DFT results

Cd displaced from its lattice site in GaP; DFT (PBEsol); relaxation volume per defect pair -4.84 Å^3